| compound | symmetry | functional | ΔE_hull [meV per atom] | cohesive energy per atom [eV per atom] | electronic DOS g(EF) [per eV per atom] | band value of the electronic specific heat coefficient [mJ/(mol K²)] | density [g/cm3] |
|---|---|---|---|---|---|---|---|
| Fe2MnGe | P4/mmm | r2SCAN meta-GGA | 34 | 4.20 | 0.40 | 3.76 | 8.09 |